Computed values

According to PET-MAD-S 1.6 (machine-learned potential), rhombohedral AlB4N3P2 (No. 160) has a volume of 9.1 Å³ per atom.